r2SCAN+rVV10 shifted to the HSE06 gap run on C17H15NNiO5S in P-1, No. 2 finished: n_∞ = 1.76, high-frequency dielectric constant = 3.09, n at 589 nm = 1.80, long-wavelength birefringence = 0.249, birefringence value (Δn) at λ = 589 nm = 0.276, constringence = 26
r2SCAN run on Au2RuLa3 in Cmmm, No. 65 finished: average Bader volume of La = 22.1 Å3, average Bader volume of Ru = 26.5 Å3, average Bader volume of Au = 29.7 Å3
r2SCAN run on Gd2OSe2 in Pnma finished: asymptotic Curie temperature = -24 K
r2SCAN+rVV10 run on LaYTe2 in R3m finished: bulk modulus B_0 = 62 GPa
WC run on AlIrRuTa in Pmmm, No. 47, using the TaRuIrCo cell parameters finished: mean density of states in a window of roughly ±0.2 eV centred on E_F = 0.756 states/eV per atom, mean Fermi velocity ⟨v_F⟩ = 4.119 10⁵ m/s
r2SCAN run on Zn5Ba2Si in Cmcm, No. 63 finished: reflectance dip wavelength = 440 nm, reflectivity at the dip = 48 %
r2SCAN run on Fe2CrV6 in P-3m1, No. 164 finished: NN Fe–Fe separation = 2.50 Å, NN V–V separation = 2.51 Å, nearest-neighbour bond length d(V–Cr) = 2.52 Å
r2SCAN run on Mg3LaAs3 in Pnma, No. 62 finished: zz component of the La electric-field-gradient tensor in its principal axis system = 5.10 ×10²¹ V/m², asymmetry parameter η of the La EFG tensor = 0.72, magnitude of e²qQ/h at the La site = 25.4 MHz, frequency of the uppermost La NQR line = 5.14 MHz
r2SCAN+rVV10 run on ordered HgSe0.5S0.5 in I-42d, No. 122 finished: 450 nm reflectance = 32 %, 550 nm reflectance = 30 %, 633 nm reflectance = 29 %, 650 nm reflectance = 28 %
HSE06+SOC run on ordered Ga0.5Al0.5Sb in R3m, No. 160 finished: 600 K intrinsic carrier concentration = 3.1e+15 per cm³, 900 K intrinsic carrier concentration = 1.1e+17 per cm³
r2SCAN+rVV10 shifted to the HSE06 gap run on C10H10CoN12O2 in P2_1/c, No. 14 finished: 589 nm refractive index for polarization 49° off the c-axis = 1.52, refractive index along the b axis at 589 nm = 1.90, index of refraction at 31° to the a-axis for a wavelength of 589 nm = 2.00
r2SCAN+rVV10 run on Tl2SbI5 in C2/m, No. 12 finished: I 5p PDOS per atom integrated over occupied states = 5.2, I 5p-band center vs. VBM (occupied states) = -1.85 eV
PBEsol run on LaTeF in P63/mmc finished: lowest optical phonon frequency at Γ (imaginary shown as negative) = 76.72 1/cm
r2SCAN run on BaSi2O2N2 in Pbcn, No. 60 finished: zz component of the Ba electric-field-gradient tensor in its principal axis system = 11.0 ×10²¹ V/m², asymmetry parameter η of the Ba EFG tensor = 0.64, magnitude of e²qQ/h at the Ba site = 63.0 MHz, frequency of the uppermost Ba NQR line = 33.6 MHz, zz component of the Si electric-field-gradient tensor in its principal axis system = -2.00 ×10²¹ V/m², asymmetry parameter η of the Si EFG tensor = 0.46
r2SCAN with HSE06 band edges run on orthorhombic BaGe2 finished: p-type doping limit above the VBM = -0.36 eV, n-type doping limit below the CBM = -0.56 eV
r2SCAN run on Zn3CuNi5 in P-62m, No. 189 (remark: metallic, and in good metals electrons carry most of the heat) finished: Pugh's ratio B/G = 3.10, compressional wave velocity = 5.28 km/s, transverse sound velocity = 2.51 km/s, mean sound speed = 2.82 km/s, Debye temperature θ_D = 373 K, lower limit of lattice thermal conductivity = 1.1 W m⁻¹ K⁻¹
r2SCAN run on NbCu2NdBa2O8 in P4/mmm, No. 123 (remark: 4f levels left out; 4f moments left out) finished: ∂E_g/∂p = 7.0 meV/GPa, calculated volumetric deformation potential of the energy gap = -0.91 eV, calculated rate of change of the minimum vertical gap with the natural logarithm of volume = 0.49 eV, logarithmic derivative of the magnetic moment with respect to volume = 0.11, K = 130 GPa
r2SCAN run on Al3Ba2 in C2/c, No. 15 finished: enthalpy of formation = -0.24 eV atom⁻¹
r2SCAN run on HgCu2GeTe2S2 (1 1 1) surface in Fmm2, No. 42, Hg-terminated, with S beneath finished: work function Φ = 5.44 eV
a dielectric-dependent hybrid+SOC run on β-Al0.5In0.25Ga1.25O3–β-(Al0.375Ga0.625)2O3 heterointerface grown on β-Al0.5In0.25Ga1.25O3(010) finished: E_c(second layer) - E_c(first layer) = 0.512 eV, calculated band gap of the first layer = 5.135 eV, calculated band gap of the second layer = 5.718 eV
LDA run on PtNi2Se6 in R-3, No. 148 finished: mean density of states in a window of roughly ±0.4 eV centred on E_F = 0.441 states/eV per atom, highest Gamma-point phonon wavenumber of the calculated cell = 261.7 1/cm
r2SCAN run on ZrBaN2 in I-42d, No. 122 finished: atomic volume = 19.4 Å³ per atom
HSE06 run on Ag2CdSiS3Te in Cm, +2.4% biaxial strain in the (001) plane, other dimensions held finished: electron effective mass = 0.19 m₀
HSE06 run on Be4Mg2Se3Te3 in P3m1, No. 156, using the Cd2Be4Se3Te3 cell parameters finished: calculated VBM–CBM gap = 2.04 eV